CsAgFe2Br8 (P-3) / r²SCAN+U+rVV10 / energy above the ground-state hull 3 meV/atom / ρ 4.37 g/cm³
orthorhombic SrMnO2Br (Cmcm, no. 63) / r²SCAN+U / energy above the ground-state hull 0.0 meV/atom / ρ 4.30 g/cm³
orthorhombic K3CoH6 (Pnma, no. 62) / DFT-r2SCAN / energy above the ground-state hull 0.0 meV/atom / cohesive energy 2.43 eV/atom / ρ 2.02 g/cm³
Na4La3CeSe8 (R-3m) / r²SCAN+rVV10 / energy above the ground-state hull 0.0 meV/atom / cohesive energy 4.70 eV/atom / ρ 4.77 g/cm³
tetragonal Cs3Cd2Br2Cl5 (I4/mmm, no. 139) / r²SCAN+rVV10 / energy above the ground-state hull 0.0 meV/atom / cohesive energy 3.07 eV/atom / ρ 4.16 g/cm³
tetragonal RbYSe4 (P4/nbm, no. 125) / r²SCAN+rVV10 / energy above the ground-state hull 0.0 meV/atom / cohesive energy 4.03 eV/atom / ρ 4.89 g/cm³
orthorhombic Ba3VS5 (Pnma, no. 62) / r²SCAN+rVV10 / energy above the ground-state hull 0.0 meV/atom / cohesive energy 5.04 eV/atom / ρ 4.20 g/cm³
monoclinic TlPu3F10 (C2/m, no. 12) / DFT-r2SCAN / energy above the ground-state hull 58 meV/atom / cohesive energy 5.28 eV/atom / ρ 8.38 g/cm³ / E_form (SOC) -3.768 eV/atom
monoclinic PbH3SBr3 (Cm, no. 8) / r²SCAN+rVV10 / energy above the ground-state hull 20 meV/atom / cohesive energy 2.74 eV/atom / ρ 4.37 g/cm³ / E_form (SOC) -0.497 eV/atom
monoclinic La3VO5(OH)3 (P21/m, no. 11) / r²SCAN+U / energy above the ground-state hull 0.0 meV/atom / ρ 5.27 g/cm³
tetragonal Ca2PoF2 (I4/mmm, no. 139) / DFT-r2SCAN / energy above the ground-state hull 41 meV/atom / cohesive energy 4.78 eV/atom / ρ 5.35 g/cm³ / E_form (SOC) -3.115 eV/atom
YCuMnTe3 (Cmcm) / r²SCAN+rVV10 / energy above the ground-state hull 83 meV/atom / cohesive energy 4.07 eV/atom / ρ 5.79 g/cm³ / E_form (SOC) -0.816 eV/atom
C20H15Br2NO (P-1) / r²SCAN+rVV10 / energy above the ground-state hull 254 meV/atom / cohesive energy 5.13 eV/atom / ρ 1.74 g/cm³
triclinic LiV3O6 (P1, no. 1) / r²SCAN+U / energy above the ground-state hull 32 meV/atom / ρ 4.34 g/cm³
KTP-type KSnO(PO4) / DFT-r2SCAN / energy above the ground-state hull 0.0 meV/atom / cohesive energy 4.99 eV/atom / ρ 3.83 g/cm³ / E_form (SOC) -2.273 eV/atom
TlPbAcBr6 (P42nm) / r²SCAN+rVV10 / energy above the ground-state hull 120 meV/atom / cohesive energy 3.54 eV/atom / ρ 5.03 g/cm³ / E_form (SOC) -1.463 eV/atom